{"formula": "MgAgAs", "sg": "P4/nmm", "xc": "r²SCAN+D3(BJ)", "unit cell volume (6 atoms) [Å³]": 111.1}
{"formula": "Tb₂ThNi₂", "sg": "C2/m", "xc": "BEEF-vdW", "unit cell volume [Å³]": 474.8, "number of formula units Z": 4}
{"formula": "Na₂BaMgP₂O₈", "sg": "P3̄", "xc": "PET-MAD-S 1.6 (machine-learned potential)", "volume of the unit cell (Z = 1) [Å³]": 169.3}
{"formula": "HfSi₅N₈", "sg": "F4̄3m", "xc": "DFT (PBEsol)", "unit cell volume (56 atoms) [Å³]": 512.1, "volume per atom [Å³]": 9.146}
{"formula": "Ni₇RuO₁₆", "sg": "P3̄m1", "xc": "r²SCAN+U+rVV10", "cell volume V [Å³]": 237.1, "number of atoms in the cell": 24}
{"formula": "ordered Zr₀.₂₅Ti₀.₇₅Al", "sg": "P4/mmm", "xc": "r2SCAN meta-GGA", "volume of the unit cell [Å³]": 135.0, "number of atoms in the cell": 8, "volume per atom [Å³]": 16.88}
{"formula": "Rb₂Pd₃Tl₄", "sg": "R3̄m", "xc": "DFT (PBEsol)", "cell volume V (hexagonal axes) [Å³]": 703.1, "number of formula units Z": 3, "volume per atom [Å³]": 26.04}
{"formula": "C₂H₂N₂O", "sg": "Pnma", "xc": "HSE06+D3", "conventional cell volume [Å³]": 320.4, "number of atoms in the cell": 28}
{"formula": "In2Ga2PAs3", "sg": "P3m1", "xc": "PET-OMat-S (machine-learned potential)", "unit cell volume (8 atoms) [Å³]": 207.7}
{"formula": "BaW₂O₇", "sg": "R3̄m", "xc": "HSE06 hybrid DFT", "cell volume (hexagonal axes) [Å³]": 919.2, "number of formula units Z": 3, "volume per atom [Å³]": 30.64}
{"formula": "HfTiNi₂GaBi", "sg": "Fdd2", "xc": "HSE06 hybrid DFT", "cell volume V [Å³]": 832.0, "number of formula units Z": 8}
{"formula": "Ba₂OsC₂", "sg": "I4/mmm", "xc": "r2SCAN meta-GGA", "unit cell volume [Å³]": 252.1, "number of formula units Z": 2, "volume per atom [Å³]": 25.21}
{"formula": "Zn₂SeTe", "sg": "I4̄2d", "xc": "mBEEF", "conventional cell volume [Å³]": 418.6, "number of formula units Z": 4, "volume per atom [Å³]": 26.16}
{"formula": "MgGe3Zn2O6", "sg": "P3m1", "xc": "r2SCAN meta-GGA", "cell volume [Å³]": 181.7, "number of atoms in the cell": 12, "volume per atom [Å³]": 15.14}
{"formula": "Cs₂PbGeCl₆", "sg": "Fm3̄m", "xc": "r²SCAN+rVV10", "cell volume (40 atoms) [Å³]": 1279}
{"formula": "NiGaSi", "sg": "F4̄3m", "xc": "r2SCAN meta-GGA", "unit cell volume [Å³]": 166.1, "number of formula units Z": 4}
{"formula": "Pb₆CdSe₇", "sg": "I4/mmm", "xc": "GFN1-xTB (tight binding)", "unit cell volume (Z = 2) [Å³]": 728.5}
{"formula": "Sn₄PbGeSi₂", "sg": "Cm", "xc": "DFT-LDA", "unit-cell volume (Z = 2) [Å³]": 449.5}
{"formula": "InAlSb2", "sg": "I-42d", "xc": "r²SCAN+rVV10", "unit cell volume [Å³]": 507.4, "number of formula units Z": 4}
{"formula": "C13H14Cl2N2Pb", "sg": "P21/m", "xc": "r²SCAN+rVV10", "unit-cell volume (Z = 2) [Å³]": 688.6, "volume per atom [Å³]": 10.76}
{"formula": "Cs4MnSe4", "sg": "Ccce", "xc": "r²SCAN+rVV10", "volume of the conventional unit cell (Z = 4) [Å³]": 1423}
{"formula": "Ge₅Si", "sg": "P3̄m1", "xc": "GFN1-xTB (tight binding)", "cell volume [Å³]": 287.7, "number of atoms in the cell": 12, "volume per atom [Å³]": 23.98}
{"formula": "Hg₄ZnSe₄Te", "sg": "Imm2", "xc": "Stillinger-Weber (force field)", "cell volume [Å³]": 562.1, "number of formula units Z": 2, "volume per atom [Å³]": 28.11}
{"formula": "Zr3ZnIn2", "sg": "P4/mmm", "xc": "MACE-MPA-0 (machine-learned potential)", "volume of the conventional unit cell (Z = 1) [Å³]": 126.0, "volume per atom [Å³]": 21.00}